DFT results

Calculations on In2SeTe3Zn in P1 with r²SCAN+rVV10 yield a compression modulus of 33 GPa. Calculations on C28H28CdCl2N8 in P-1 with r²SCAN+rVV10 yield a compression modulus of 16 GPa. With r²SCAN, we obtain for cubic Laves phase Ir2U a compression modulus of 213 GPa. With r²SCAN, we obtain for BiO7Y3 in P-1 a compression modulus of 151 GPa. Calculations on lithium monophosphide in P2_1/c with r²SCAN yield a compression modulus of 43 GPa. Calculations on Au2InAl2 in P63/mmc with r²SCAN yield a compression modulus of 102 GPa. With r²SCAN+U, we obtain for CuMn3CrO8 in R3m a compression modulus of 144 GPa. Calculations on MoPdV2 in P4/mmm with PET-MAD-S 1.6 (machine-learned potential) yield a compression modulus of 188 GPa. Calculations on Bi12Mo3O36Te2W in P1 with r²SCAN yield a compression modulus of 58 GPa. With r²SCAN, we obtain for Hf2N6TiZr3 in C2/m a compression modulus of 268 GPa. Calculations on SrCa(CO3)2 in Pmc21 with r²SCAN yield a compression modulus of 76 GPa. Calculations on Cs3HO8Se2 in C2/c with r²SCAN yield a compression modulus of 21 GPa. Calculations on Sc6Ag5Ga in Cmmm with r²SCAN yield a compression modulus of 89 GPa. With r²SCAN+U, we obtain for CaLaMnMoO6 in Pc a compression modulus of 147 GPa. Calculations on MgPd2Te in P4/mmm with r²SCAN yield a compression modulus of 109 GPa. With r²SCAN, we obtain for CrNbNi6 in Pmm2 a compression modulus of 212 GPa. Calculations on FeNi6Si in P4/mmm with r²SCAN yield a compression modulus of 223 GPa. Calculations on BiCr2O5 in P2_1/c with r²SCAN yield a compression modulus of 142 GPa. Calculations on cubic RbNiF3 in Pm-3m with r²SCAN+U yield a compression modulus of 85 GPa. With r²SCAN, we obtain for Cl3O8Rb3S2Sn2 in C2/m a compression modulus of 21 GPa. With r²SCAN, we obtain for AgAl11O17 in Ama2 a compression modulus of 164 GPa. With r²SCAN, we obtain for ErTi31C31H in C2/m a compression modulus of 249 GPa. Calculations on Cu2Sn2YZr in P-6m2 with PBEsol yield a compression modulus of 98 GPa. With PBEsol, we obtain for C2MoY in P6_3/mmc a compression modulus of 233 GPa.